First-principles data

At the r²SCAN+rVV10 level, RbK2Tl3Br6 (C2/m, #12) shows a distance to the convex hull of 22 meV atom⁻¹, an energy of cohesion of 3.00 eV per atom, a crystal density of 4.77 g/cm^3 and a formation enthalpy with spin-orbit coupling of -1.401 eV per atom.
According to r²SCAN+rVV10, C12H8CuN2O4 (C2/c, #15) has a distance to the convex hull of 231 meV atom⁻¹, an energy of cohesion of 5.32 eV per atom and a crystal density of 1.99 g/cm^3.
According to DFT-r2SCAN, LiO2 (lithium superoxide) (Pbca, #61) has a distance to the convex hull of 79 meV atom⁻¹, an energy of cohesion of 3.37 eV per atom and a crystal density of 2.25 g/cm^3.
According to DFT-r2SCAN, Sr2Ac3PaN6 (C2/m, #12) has a distance to the convex hull of 33 meV atom⁻¹, an energy of cohesion of 5.47 eV per atom, a crystal density of 8.43 g/cm^3 and a formation enthalpy with spin-orbit coupling of -1.370 eV per atom.
At the r²SCAN+rVV10 level, LiBaP (P63/mmc, #194) shows a distance to the convex hull of 0.0 meV atom⁻¹, an energy of cohesion of 3.58 eV per atom and a crystal density of 3.82 g/cm^3.
According to DFT-r2SCAN, Li2SrCeF8 (I-4, #82) has a distance to the convex hull of 4 meV atom⁻¹, an energy of cohesion of 5.13 eV per atom and a crystal density of 4.17 g/cm^3.
According to DFT-r2SCAN, Na2Mg(PO4)F (Pbcn, #60) has a distance to the convex hull of 0.0 meV atom⁻¹, an energy of cohesion of 4.96 eV per atom and a crystal density of 2.96 g/cm^3.
At the DFT-r2SCAN level, SmAlO3 (samarium orthoaluminate) (Pnma, #62) (remark: 4f levels left out) shows a distance to the convex hull of 0.0 meV atom⁻¹ and a crystal density of 7.17 g/cm^3. Experimentally, it has a density of 7.18 g/cm³ (perovskite).
According to r²SCAN+rVV10, ordered Hg0.5Zn0.5Se (P-4m2, #115) has a distance to the convex hull of 27 meV atom⁻¹, an energy of cohesion of 2.47 eV per atom, a crystal density of 6.90 g/cm^3 and a formation enthalpy with spin-orbit coupling of -0.520 eV per atom.
According to r²SCAN+rVV10, FeIn2Te4 (I-4, #82) has a distance to the convex hull of 34 meV atom⁻¹, an energy of cohesion of 3.19 eV per atom, a crystal density of 5.65 g/cm^3 and a formation enthalpy with spin-orbit coupling of -0.290 eV per atom.
At the r²SCAN+rVV10 level, C7H18N2O6 (P21, #4) shows a distance to the convex hull of 115 meV atom⁻¹, an energy of cohesion of 4.28 eV per atom and a crystal density of 1.39 g/cm^3.
At the DFT-r2SCAN level, KF3 (P212121, #19) shows a distance to the convex hull of 8 meV atom⁻¹, an energy of cohesion of 2.43 eV per atom and a crystal density of 2.52 g/cm^3.
According to r²SCAN+rVV10, CsRb2YCl6 (P21/c, #14) has a distance to the convex hull of 34 meV atom⁻¹, an energy of cohesion of 3.97 eV per atom and a crystal density of 2.93 g/cm^3.
At the DFT-r2SCAN level, Zn2MnWN4 (I-42m, #121) shows a distance to the convex hull of 13 meV atom⁻¹, an energy of cohesion of 4.63 eV per atom, a crystal density of 7.14 g/cm^3 and a formation enthalpy with spin-orbit coupling of -0.464 eV per atom.
According to r²SCAN+rVV10, PrNpO2I2 (P4mm, #99) (remark: 4f levels left out) has a distance to the convex hull of 28 meV atom⁻¹, a crystal density of 7.26 g/cm^3 and a total moment (4f moments not included) of 0.00 μB per formula unit.
At the r²SCAN+rVV10 level, Na2PtBr6 (sodium hexabromoplatinate) (P21/c, #14) shows a distance to the convex hull of 0.0 meV atom⁻¹, an energy of cohesion of 2.93 eV per atom, a crystal density of 5.00 g/cm^3 and a formation enthalpy with spin-orbit coupling of -1.007 eV per atom. In experiments on Na2PtBr6 (phase not stated), the formation enthalpy is -221.8 kcal/mol, or -1.069 eV/atom (298 K).
At the DFT-r2SCAN level, Hf3Sn2S8 (C2/m, #12) shows a distance to the convex hull of 64 meV atom⁻¹, an energy of cohesion of 5.13 eV per atom, a crystal density of 5.28 g/cm^3 and a formation enthalpy with spin-orbit coupling of -1.340 eV per atom.
At the r²SCAN+U level, CsCeIn2Cl6 (R3, #146) shows a distance to the convex hull of 59 meV atom⁻¹ and a crystal density of 3.21 g/cm^3.
At the r²SCAN+rVV10 level, Rb2Li2SeS (P4mm, #99) shows a distance to the convex hull of 5 meV atom⁻¹, an energy of cohesion of 3.18 eV per atom and a crystal density of 3.34 g/cm^3.
At the DFT-r2SCAN level, Cu2SnS2 (Pm, #6) shows a distance to the convex hull of 108 meV atom⁻¹, an energy of cohesion of 3.65 eV per atom, a crystal density of 5.17 g/cm^3 and a formation enthalpy with spin-orbit coupling of -0.249 eV per atom.
According to r²SCAN+rVV10, In7Br9 (Pa-3, #205) has a distance to the convex hull of 0.0 meV atom⁻¹, an energy of cohesion of 2.80 eV per atom and a crystal density of 5.11 g/cm^3.
According to DFT-r2SCAN, Ga2SiF6 (Pnnm, #58) has a distance to the convex hull of 104 meV atom⁻¹, an energy of cohesion of 4.37 eV per atom and a crystal density of 3.05 g/cm^3.
At the DFT-r2SCAN level, Tl3BeF5 (I4/mcm, #140) shows a distance to the convex hull of 9 meV atom⁻¹, an energy of cohesion of 4.07 eV per atom, a crystal density of 7.72 g/cm^3 and a formation enthalpy with spin-orbit coupling of -2.397 eV per atom.
At the r²SCAN+rVV10 level, RbTl2CuO2 (Pnnm, #58) shows a distance to the convex hull of 40 meV atom⁻¹, an energy of cohesion of 3.40 eV per atom, a crystal density of 7.02 g/cm^3 and a formation enthalpy with spin-orbit coupling of -0.805 eV per atom.
At the r²SCAN+rVV10 level, CsZnCrTe3 (P21/m) shows a distance to the convex hull of 29 meV atom⁻¹, an energy of cohesion of 3.01 eV per atom, a crystal density of 5.38 g/cm^3 and a formation enthalpy with spin-orbit coupling of -0.716 eV per atom.
According to r²SCAN+rVV10, NaScGe2Cl8 (P-1) has a distance to the convex hull of 41 meV atom⁻¹, an energy of cohesion of 3.63 eV per atom and a crystal density of 2.68 g/cm^3.
At the r²SCAN+rVV10 level, C4H6CuO6 (P21/c, #14) shows a distance to the convex hull of 152 meV atom⁻¹, an energy of cohesion of 4.67 eV per atom and a crystal density of 2.39 g/cm^3.
According to r²SCAN+rVV10, KGeVSe3 (P21/m, #11) has a distance to the convex hull of 31 meV atom⁻¹, an energy of cohesion of 3.91 eV per atom and a crystal density of 4.43 g/cm^3.
At the DFT-r2SCAN level, LiCuMg2O4 (C2/c, #15) shows a distance to the convex hull of 65 meV atom⁻¹, an energy of cohesion of 4.59 eV per atom and a crystal density of 4.10 g/cm^3.
At the r²SCAN+rVV10 level, Cs3K2CuP2 (R-3m, #166) shows a distance to the convex hull of 0.0 meV atom⁻¹, an energy of cohesion of 2.33 eV per atom and a crystal density of 3.86 g/cm^3.
According to DFT-r2SCAN, Tl2Cu3RuF12 (C2/m, #12) has a distance to the convex hull of 19 meV atom⁻¹, an energy of cohesion of 3.75 eV per atom, a crystal density of 5.44 g/cm^3 and a formation enthalpy with spin-orbit coupling of -1.909 eV per atom.
At the DFT-r2SCAN level, LiIr(SO4)2 (C2/m, #12) shows a distance to the convex hull of 6 meV atom⁻¹, an energy of cohesion of 4.49 eV per atom, a crystal density of 4.86 g/cm^3 and a formation enthalpy with spin-orbit coupling of -1.391 eV per atom.